Simulation summary

Task: estimate the r²SCAN result for rhombohedral InRuNi₂Sc₄ [R3̄m, no. 166].
Answer: states at the Fermi level 0.45 per eV per atom

Task: estimate the HSE06 result for NiP3O9 [Pbcm].
Answer: sizes of the largest moments within atomic spheres (Ni) 0.92 μB

Task: estimate the LDA result for PtNi8 [I4/mmm].
Answer: net magnetic moment 0.59 μB per atom

Q: What does HSE06 give for rhombohedral YI₂ [R3m, no. 160]?
A: The sizes of the largest moments within atomic spheres (Y) is 0.37 μB.

Task: estimate the r²SCAN result for Na5Co2S4Br [I4mm].
Answer: shear modulus 17.8 GPa, Young's modulus 45.8 GPa, Poisson ratio 0.29, density 2.85 g/cm³, hydrostatic bulk modulus 35.9 GPa and universal anisotropy index 0.06

Q: What does PBEsol+DMFT give for Fe3CoB2 [Fmm2]?
A: The largest lasting moment of a d shell in the paramagnet is 1.351 μB, the largest instantaneous moment of a d shell is 2.120 μB and the mass enhancement of the quasiparticles is 2.436.

Q: What does r²SCAN give for cubic Hf₄CN₃ [Pm3̄m, no. 221]?
A: The highest mode slope is 3.1 cm-1/GPa, the highest mode Gruneisen parameter is 1.45, the least Gruneisen parameter of modes from 50 cm-1 is 1.2 and the bulk modulus is 273 GPa.

Task: estimate the r²SCAN result for a neutral Ga vacancy in La2GaN3 [C2/c] (Ga-rich).
Answer: unrelaxed formation energy 6.73 eV and change of net moment 1 μB

Task: estimate the PBEsol result for CoCuAuNi2 [P4mm] (-1.6% biaxial strain in the (001) plane).
Answer: density of states within about 0.2 eV of the Fermi level 0.994 states/eV per atom, spin polarisation near the Fermi level -54.65 %, largest spin moment on one atom 1.779 μB, energy relative to the unstrained cell 3.025 meV/atom and mean in-plane stress, positive in tension -2.539 GPa

Q: What does r²SCAN give for trigonal Al₂Zn₂YCa [P3̄m1, no. 164]?
A: The resistivity times mean free path along worst axis is 18.4 ×10⁻¹⁶ Ω m².

Q: What does r²SCAN+rVV10 with HSE06 band edges give for rhombohedral CuAlO₂(011̄2)/CaMg₂Bi₂(0001)?
A: The valence offset (film less substrate) is -3.02 eV.

Q: What does r²SCAN with HSE06 band edges give for the GaN(0001)/Pt₃Pb interface (remark: this method failed its lab check)?
A: The electron barrier is 1.46 eV and the hole barrier is 1.70 eV.

Task: estimate the PBEsol result for orthorhombic Cu₅Cr [Cmmm, no. 65] (remark: doubtful: it relaxed to a cell whose proportions differ from the given one's by over 8%).
Answer: longitudinal speed of sound in a polycrystal 5.168 km/s, transverse speed of sound in a polycrystal 2.586 km/s and elastic Debye temperature 379.3 K

Task: estimate the r²SCAN with HSE06's shift result for Si₃₅Ge₃₁Se₃₄ glass (remark: a learned potential made the glass).
Answer: refractive index at 1550 nm 3.348

Q: What does r²SCAN with spin–orbit coupling give for free carriers (electrons) in orthorhombic TlBr₂ [Pnna, no. 52]?
A: The highest power factor over relaxation time (300 K) is 7.5 ×10¹⁰ W/(m K² s), the highest power factor over relaxation time (600 K) is 16 ×10¹⁰ W/(m K² s) and the highest power factor over relaxation time (900 K) is 21 ×10¹⁰ W/(m K² s).

Task: estimate the PBEsol result for tetragonal Ba₄SbBiO [I4mm, no. 107].
Answer: elastic constant C13 19.79 GPa, elastic constant C33 54.46 GPa, elastic constant C44 15.90 GPa, Poisson's ratio (Hill average) 0.263, longitudinal speed of sound in a polycrystal 3.168 km/s and transverse speed of sound in a polycrystal 1.798 km/s

Q: What does BEEF-vdW give for a substitutional O impurity at the F site (O_F) (site 2 of 3) in cryolite-type sodium hexafluoronickelate(III) (1 of 24 replaced)?
A: The net spin moment of the cell is 5.001 μB and the largest spin moment on one atom is 0.971 μB.

Task: estimate the EAM (force field) result for orthorhombic AuPtCu₇ [Imm2, no. 44] (+2.4% equibiaxial strain in (100)).
Answer: volume 12.9 Å³ per atom

Q: What does r²SCAN give for Cd3IrO6 [P-31c]?
A: The gain of a spin spiral over the lowest collinear order is 2.3 meV per magnetic atom, the twist of the spin spiral is 430 ° per nm, the period of the spin spiral is 8 Å and the angle from collinear of the spiral's nearest spins that turn is 60 °.

Task: estimate the HSE06 with spin–orbit coupling result for monoclinic Pd₂Ni₂TiZrHfAs₄ [Pm, no. 6].
Answer: undoped Seebeck coefficient (300 K) 0 μV/K, undoped Seebeck coefficient (600 K) -4 μV/K and undoped Seebeck coefficient (900 K) -7 μV/K

Task: estimate the r²SCAN+rVV10 result for SrPb3S4 [Cmmm].
Answer: nearest neighbours (Sr–S) 2.97 Å and nearest neighbours (Pb–S) 2.98 Å

Task: estimate the r²SCAN result for α-neptunium.
Answer: resistivity at 300 K 81.0 μΩ cm
In experiments on Np (Pnma), the resistivity is 118 μΩ cm (293 K).

Task: estimate the r²SCAN result for tetragonal YPS₄ (yttrium thiophosphate) [I4₁/acd, no. 142].
Answer: electron mass (in the ab plane) 2.1 m_e and electron mass (along c) 1.5 m_e

Q: What does r²SCAN give for cubic Ti₄ON₃ [Pm3̄m, no. 221]?
A: The bulk modulus is 284 GPa.